BLYP gives GdPt (Pnma) (remark: in its own antiferromagnetic order) a net magnetic moment of 0.00 μB/formula unit.
r²SCAN+U gives Mg₃Ni(O₂)₄ (R3̄) a net magnetic moment per formula unit of 0.00 μB.
r²SCAN+U predicts that orthorhombic copper metagermanate has a magnetic moment of 0.00 μB/formula unit.
r²SCAN gives CaCd2In (Fm-3m) a total magnetic moment of 0.00 μB/formula unit.